DFT results

cubic CsPbCl3 [Pm-3m, No. 221]
functional: SCAN
volume of the conventional unit cell (Z = 1): 180.0 Å³
volume per atom: 36.00 Å³